Computed values

At the DFT-r2SCAN level, monoclinic Nb₄Mo₂Ga₃C₃ (space group C2/c) shows a Nb 4d contribution to N(EF) in states per eV per Nb atom of 0.61, a Mo 4d contribution to N(EF) in states per eV per Mo atom of 0.99, a Ga 4s contribution to N(EF) in states per eV per Ga atom of 0.041, a Ga 4p contribution to N(EF) in states per eV per Ga atom of 0.14 and a C 2p contribution to N(EF) in states per eV per C atom of 0.086. According to r2SCAN with spin–orbit coupling, 1T-tin disulfide has an a-axis Seebeck coefficient αa (undoped, T = 900 K) of -747 uV/K and an intrinsic Seebeck coefficient along the c axis at 900 K of 343 uV/K.